| Formula | Space group | Theory | Result |
|---|---|---|---|
| LiBrF6 | C2/m | r²SCAN+rVV10 | mean Bader charge (Li) 0.93 e; mean Bader charge (Br) 2.43 e; mean Bader charge (F) -0.56 e |
| Sc4BiSb2Te | P2/m | r²SCAN+rVV10 | mean Bader charge (Sc) 1.57 e; mean Bader charge (Bi) -1.53 e; mean Bader charge (Sb) -1.67 e; mean Bader charge (Te) -1.38 e |
| Cr5As4 | I4/m | DFT (r2SCAN) | mean Bader charge (Cr) 0.77 e; mean Bader charge (As) -0.97 e |
| Pd3Bi | Pmma | DFT (r2SCAN) | mean Bader charge (Pd) -0.21 e; mean Bader charge (Bi) 0.63 e |
| K3LiPd2O6 | C2/m | DFT (r2SCAN) | mean Bader charge (K) 0.82 e; mean Bader charge (Li) 0.90 e; mean Bader charge (Pd) 1.42 e; mean Bader charge (O) -1.03 e |
| Y3Pd4Ge6 | P21/m | DFT (r2SCAN) | mean Bader charge (Y) 1.75 e; mean Bader charge (Pd) -0.94 e; mean Bader charge (Ge) -0.25 e |
| CaAg2Sn | Pmmn | DFT (r2SCAN) | mean Bader charge (Ca) 1.39 e; mean Bader charge (Ag) -0.43 e; mean Bader charge (Sn) -0.54 e |
| Sc3CuAl3 | Imm2 | DFT (r2SCAN) | mean Bader charge (Sc) 1.36 e; mean Bader charge (Cu) -1.81 e; mean Bader charge (Al) -0.76 e |
| MgPdGa | Pnma | DFT (r2SCAN) | mean Bader charge (Mg) 1.58 e; mean Bader charge (Pd) -1.50 e; mean Bader charge (Ga) -0.08 e |
| Y12Fe3In2 | I4/mmm | DFT (r2SCAN) | mean Bader charge (Y) 1.08 e; mean Bader charge (Fe) -2.33 e; mean Bader charge (In) -2.45 e |
| Ta3MoSe2S6 | Imm2 | r²SCAN+rVV10 | mean Bader charge (Ta) 1.85 e; mean Bader charge (Mo) 1.13 e; mean Bader charge (Se) -0.59 e; mean Bader charge (S) -0.91 e |
| Zr3Ir | Cmcm | DFT (r2SCAN) | mean Bader charge (Zr) 0.83 e; mean Bader charge (Ir) -2.49 e |
| Ni3IrCu2 | Fddd | DFT (r2SCAN) | mean Bader charge (Ni) 0.11 e; mean Bader charge (Ir) -0.59 e; mean Bader charge (Cu) 0.12 e |
| CuNiSe4 | C2/m | DFT (r2SCAN) | mean Bader charge (Cu) 0.48 e; mean Bader charge (Ni) 0.49 e; mean Bader charge (Se) -0.24 e |
| ZrNiSb | Pnma | DFT (r2SCAN) | mean Bader charge (Zr) 1.42 e; mean Bader charge (Ni) -0.59 e; mean Bader charge (Sb) -0.83 e |
| Ti2WFe | P4/mmm | DFT (r2SCAN) | mean Bader charge (Ti) 1.17 e; mean Bader charge (W) -1.25 e; mean Bader charge (Fe) -1.10 e |
| Tc3Se4F | P-1 | r²SCAN+rVV10 | mean Bader charge (Tc) 0.75 e; mean Bader charge (Se) -0.40 e; mean Bader charge (F) -0.67 e |
| Ca5Al3 | I4/mcm | DFT (r2SCAN) | mean Bader charge (Ca) 1.28 e; mean Bader charge (Al) -2.13 e |
| Sc4Rh3 | R-3m | DFT (r2SCAN) | mean Bader charge (Sc) 1.49 e; mean Bader charge (Rh) -1.99 e |
| ordered Cs0.5Li0.5InCl4 | R-3 | r²SCAN+rVV10 | mean Bader charge (Cs) 0.89 e; mean Bader charge (Li) 0.92 e; mean Bader charge (In) 1.67 e; mean Bader charge (Cl) -0.64 e |
| Zr8FeGa2 | C2/m | DFT (r2SCAN) | mean Bader charge (Zr) 0.70 e; mean Bader charge (Fe) -2.14 e; mean Bader charge (Ga) -1.75 e |
| Sc4MgRu5 | P4/mmm | DFT (r2SCAN) | mean Bader charge (Sc) 1.48 e; mean Bader charge (Mg) 1.57 e; mean Bader charge (Ru) -1.49 e |
| C8H20N14Ni | P-1 | r²SCAN+rVV10 | mean Bader charge (Ni) 1.20 e; mean Bader charge (C) 0.54 e; mean Bader charge (N) -0.64 e; mean Bader charge (H) 0.17 e |
| Zr3Co3Si | C2/m | DFT (r2SCAN) | mean Bader charge (Zr) 1.41 e; mean Bader charge (Co) -1.14 e; mean Bader charge (Si) -0.83 e |
| CsAc2(IO6)(O2) | P2/m | DFT (r2SCAN) | mean Bader charge (Cs) 0.87 e; mean Bader charge (Ac) 2.34 e; mean Bader charge (I) 3.58 e; mean Bader charge (O) -1.14 e |
| Sr2Zn(OH)6 | P21/c | DFT (r2SCAN) | mean Bader charge (Sr) 1.66 e; mean Bader charge (Zn) 1.34 e; mean Bader charge (O) -1.33 e; mean Bader charge (H) 0.56 e |
| Cs2Rb3F6 | C2/m | DFT (r2SCAN) | mean Bader charge (Cs) 0.93 e; mean Bader charge (Rb) 0.90 e; mean Bader charge (F) -0.76 e |
| TiAu4Zn5 | P4/mmm | DFT (r2SCAN) | mean Bader charge (Ti) 1.08 e; mean Bader charge (Au) -0.62 e; mean Bader charge (Zn) 0.28 e |
| BaInTaO5 | C2/c | DFT (r2SCAN) | mean Bader charge (Ba) 1.63 e; mean Bader charge (In) 1.88 e; mean Bader charge (Ta) 3.05 e; mean Bader charge (O) -1.31 e |
| NbB3 | C2/c | DFT (r2SCAN) | mean Bader charge (Nb) 1.41 e; mean Bader charge (B) -0.47 e |
| LaNbPO | P4/nmm | DFT (r2SCAN) | mean Bader charge (La) 2.00 e; mean Bader charge (Nb) 0.88 e; mean Bader charge (P) -1.54 e; mean Bader charge (O) -1.34 e |
| La4ScAg3 | Pmmm | DFT (r2SCAN) | mean Bader charge (La) 1.00 e; mean Bader charge (Sc) 0.10 e; mean Bader charge (Ag) -1.36 e |